Calculated properties

C5 Nb1 Ti5 [C2/m] / PBEsol+DMFT at 600 K with a fixed double counting / magnetic-ion contribution to the states at the poorer edge of the DMFT gap (0 if there is no gap or a wide band sets it) 0.00 % / electronic heat capacity coefficient by DMFT 10.35 mJ/(mol K²)